Calculated properties

We ran r2SCAN+U on CuCoO2 (C2/m, no. 12) and found that its density is 6.47 g/cm³.
We ran DFT-r2SCAN on NiSeO3 (Pnma, no. 62) and found that its density is 5.66 g/cm³ and its cohesive energy is 4.12 eV/atom.
We ran DFT (LDA) on NaGe2 (P-3m1) (on the lattice of SrGe2) and found that its density of states within about 0.2 eV of the Fermi level is 0.458 states/eV per atom and its mean Fermi velocity is 5.151 10⁵ m/s.
We ran PET-MAD-S 1.6 (machine-learned potential) on Mg3ZnO4 (Pm-3m) (-3% biaxial strain in the (001) plane) and found that its volume is 9.0 Å³/atom.
We ran DFT-HSE06 on CsAu2F7 (P1, no. 1) and found that its calculated band gap is 3.97 eV.
We ran DFT-PBE on BaRh2 (Fd-3m, no. 227) and found that its formation energy is -0.09 eV/atom.
We ran r2SCAN+rVV10 on PbMn2O6 (P-31m, no. 162) and found that its largest atomic moment is 2.40 μB, its magnetisation is 0.00 T and its lead of parallel spins over the best other order is -14.5 meV per magnetic atom.
When Ti2CrFe4Be (P4/mmm, no. 123) is calculated with DFT-r2SCAN, the phonon-limited resistivity at 300 K along the best direction in r2SCAN is 27.37 μΩ cm, the ratio of the highest to the lowest resistivity by direction in r2SCAN is 1.2, the phonon-limited resistivity at 77 K by Ziman's formula in r2SCAN is 2.52 μΩ cm, the rise of the phonon-limited resistivity with temperature at 300 K in r2SCAN is 0.407 % per K, the Drude lifetime of the electrons at 300 K in r2SCAN is 49.9 fs and the plasma energy in r2SCAN is 1.84 eV.
We ran PBE+D3(BJ) on a sheet of SbGaSe2S (two layers, turned 180°, Se over S) and found that its binding energy of the two layers is 0.228 J/m².
We ran r2SCAN+rVV10 on CoMnS2 (Pna21) and found that its density is 3.83 g/cm³, its energy above competing phases is 19 meV/atom and its cohesive energy is 4.43 eV/atom.
We ran DFT-PBE on NaYSe2 (R-3m) (-2.4% biaxial strain in the (0001) plane) and found that its calculated smallest direct gap is 2.511 eV.
When Li2HgSiTe4 (I-42m, no. 121) (gap: HSE06, wavelength: 2000, thickness: 500) is calculated with r2SCAN+rVV10 with independent particles and HSE06's gap, at long wavelengths, the long-wave refractive index by independent particles is 2.75 and the long-wave birefringence by independent particles is 0.142.
When Li2InSn (F-43m) is calculated with DFT-PBE, the volume is 22.3 Å³/atom.
We ran DFT-r2SCAN on CuPdPtS3 (P-4m2, no. 115) and found that its formation energy is -0.42 eV/atom.
We ran HSE06@PBE on InGa2AlP4 (I-42m, no. 121) and found that its calculated band gap is 2.28 eV.
We ran DFT-PBEsol on Ba2Pd4GaSn (Pmm2, no. 25) and found that its mean linear thermal expansion at 300 K in the full quasi-harmonic approximation by PBEsol is 13.5 10⁻⁶/K and its share of the other modes' expansion at 300 K that stiffening modes cancel, by PBEsol is 1 %.